Computed values

Within HSE06, H$_{2}$IS$_{2}$Y [P2$_{1}$/m, #11] is found to have a calculated E$_{g}$ (direct) of 3.15 eV. Within PBE0, elpasolite Cs2KInF6 [Fm-3m] is found to have a calculated E$_{g}$ (direct) of 8.69 eV, a ρ of 4.35 g/cm³ and a signed distance to the hull of all other phases (positive above) of -26 meV/atom. ordered Mg$_{0.5}$Zn$_{0.5}$S$_{0.5}$Se$_{0.5}$ [Pmm2, #25] was studied in PBEsol, where its v$_{t}$ (polycrystal) equals 2.415 km s⁻¹ and its θ$_{D}$ from elastic constants equals 286.5 K. Within VASP (PBE, initial state), the H$_{3}$C-Si-O-Si(O)(O)-OH dimer structure at a strain of +2% is found to have an O 1s chemical shift of 0.00 eV, a Si 2p chemical shift for the left atom of 0.41 eV and a Si 2p core-level shift of the right atom of 1.63 eV.